Calculated properties

r²SCAN run on AgCu2PSe4 (space group I-42m) finished: max. polar LO freq. = 375 cm-1
r2SCAN+U and HSE06 run on BiCrAsO6 (space group C2) finished: max. polar LO freq. = 758 cm-1
r²SCAN run on edgarbaileyite (Hg6Si2O7) finished: max. polar LO freq. = 1142 cm-1
r2SCAN and r2SCAN+rVV10 run on InGaS3 (space group Cmc2_1) finished: max. polar LO freq. = 419 cm-1
r2SCAN and HSE06 run on SrMn2As2 (space group I4/mmm) finished: max. polar LO freq. = 248 cm-1
r²SCAN run on NdHo3S6 (space group P2_1/m) finished: max. polar LO freq. = 353 cm-1
r²SCAN run on NaBa4B3N6 (space group Im-3m) finished: max. polar LO freq. = 1687 cm-1
r2SCAN+U and HSE06 run on spinel MnFe2O4 finished: max. polar LO freq. = 618 cm-1